First-principles data

amorphous InGaZnO4, Te on In's site, mean over sites; r2SCAN meta-GGA (remark: the same calculation in HSE06 failed its lab check; a learned potential made the glass); transition level above valence band (+3/+2): 0.77 eV; transition level above valence band (+2/+1): 0.12 eV; transition level above valence band (+1/0): 2.49 eV; transition level above valence band (+3/+1): 0.44 eV
Al₂Cr₃Ge (No. 164); r2SCAN meta-GGA; density: 5.28 g/cm³; energy above competing phases: 92 meV/atom; cohesive energy: 3.66 eV/atom; states at Fermi level: 0.42 per eV per atom